- Ga1 Ge1 Pd14 (Amm2): DFT (r2SCAN) electron occupation of the 4s subshell per germanium atom 1.4, occupied Ge 4s band center relative to the Fermi level -9.29 eV, electron occupation of the 4p subshell per germanium atom 2.5, occupied Ge 4p band center relative to the Fermi level -4.53 eV
- Au11 Ba1 Pt1 (C2/m): DFT (r2SCAN) electron occupation of the 5p subshell per barium atom 6.0, occupied Ba 5p band center relative to the Fermi level -13.37 eV, electron occupation of the 5d subshell per platinum atom 9.2, occupied Pt 5d band center relative to the Fermi level -2.76 eV, electron occupation of the 5d subshell per gold atom 9.8, occupied Au 5d band center relative to the Fermi level -4.17 eV
- Br5 Rb2 Tl1 (I4mm): r²SCAN+rVV10 electron occupation of the 4p subshell per rubidium atom 6.0, occupied Rb 4p band center relative to the valence band maximum -9.77 eV, electron occupation of the 6s subshell per thallium atom 1.2, occupied Tl 6s band center relative to the valence band maximum -5.89 eV, electron occupation of the 6p subshell per thallium atom 1.4, electron occupation of the 4p subshell per bromine atom 5.5
- As1 Ga2 Pt8 (P4/mmm): DFT (r2SCAN) electron occupation of the 5d subshell per platinum atom 8.9, occupied Pt 5d band center relative to the Fermi level -3.41 eV, electron occupation of the 4s subshell per gallium atom 1.2, occupied Ga 4s band center relative to the Fermi level -7.03 eV, electron occupation of the 4p subshell per gallium atom 2.1, occupied Ga 4p band center relative to the Fermi level -4.95 eV
- In2 Te4 V1 (P-3m1): r²SCAN+rVV10 electron occupation of the 5s subshell per indium atom 1.1, occupied In 5s band center relative to the valence band maximum -6.58 eV, electron occupation of the 5p subshell per indium atom 1.7, electron occupation of the 3d subshell per vanadium atom 3.8, occupied V 3d band center relative to the valence band maximum -0.78 eV, electron occupation of the 5s subshell per tellurium atom 1.7
- La3 Rh2 Sn7 (Cmmm): DFT (r2SCAN) electron occupation of the 5s subshell per tin atom 1.4, occupied Sn 5s band center relative to the Fermi level -7.41 eV, electron occupation of the 5p subshell per tin atom 2.6, occupied Sn 5p band center relative to the Fermi level -2.69 eV
- Ag1 Au1 Ba1 Sb2 (P4/nmm): r²SCAN+rVV10 electron occupation of the 5s subshell per antimony atom 1.8, occupied Sb 5s band center relative to the Fermi level -9.40 eV, electron occupation of the 5p subshell per antimony atom 4.0, occupied Sb 5p band center relative to the Fermi level -2.96 eV
- Ge3 Np1 (Pm-3m): DFT (r2SCAN) electron occupation of the 6d subshell per neptunium atom 2.8, occupied Np 6d band center relative to the Fermi level -4.22 eV, electron occupation of the 5f subshell per neptunium atom 4.2, occupied Np 5f band center relative to the Fermi level -1.10 eV, electron occupation of the 4s subshell per germanium atom 1.4, occupied Ge 4s band center relative to the Fermi level -8.22 eV
- α-Ho2Si2O7: DFT (r2SCAN) electron occupation of the 5d subshell per holmium atom 1.1, occupied Ho 5d band center relative to the valence band maximum -3.23 eV, electron occupation of the 3p subshell per silicon atom 0.9, occupied Si 3p band center relative to the valence band maximum -4.35 eV, electron occupation of the 2p subshell per oxygen atom 5.1, occupied O 2p band center relative to the valence band maximum -2.71 eV
- Br6 Cs2 Na1 Sb1 (Fm-3m): r²SCAN+rVV10 electron occupation of the 5p subshell per cesium atom 6.0, occupied Cs 5p band center relative to the valence band maximum -7.34 eV, electron occupation of the 5s subshell per antimony atom 2.0, occupied Sb 5s band center relative to the valence band maximum -7.38 eV, electron occupation of the 5p subshell per antimony atom 2.1, electron occupation of the 4p subshell per bromine atom 5.6
- Mn2 Sn1 Ti2 (Cmmm): DFT (r2SCAN) electron occupation of the 5p subshell per tin atom 3.2, occupied Sn 5p band center relative to the Fermi level -3.07 eV
- C1 N1 Sn1 Ti3 (P-3m1): DFT (r2SCAN) electron occupation of the 2p subshell per carbon atom 3.4, occupied C 2p band center relative to the Fermi level -3.63 eV, electron occupation of the 2p subshell per nitrogen atom 4.2, occupied N 2p band center relative to the Fermi level -5.59 eV
- Zr5AlSb2 (I4/mcm): DFT (r2SCAN) electron occupation of the 5p subshell per antimony atom 3.6, occupied Sb 5p band center relative to the Fermi level -3.63 eV
- Ca1 Cl8 K6 (Fm-3m): r²SCAN+rVV10 electron occupation of the 3p subshell per potassium atom 6.0, occupied K 3p band center relative to the valence band maximum -10.77 eV, electron occupation of the 3p subshell per chlorine atom 5.8, occupied Cl 3p band center relative to the valence band maximum -0.51 eV
- Au1 Cl2 H1 Rb4 (P2/m): r²SCAN+rVV10 electron occupation of the 3p subshell per chlorine atom 5.8, occupied Cl 3p band center relative to the valence band maximum -2.55 eV
- La6CoPd3 (P21/c): DFT (r2SCAN) electron occupation of the 5d subshell per lanthanum atom 2.1, occupied La 5d band center relative to the Fermi level -1.76 eV, electron occupation of the 4f subshell per lanthanum atom 0.2, occupied La 4f band center relative to the Fermi level -1.85 eV, electron occupation of the 3d subshell per cobalt atom 7.9, occupied Co 3d band center relative to the Fermi level -1.84 eV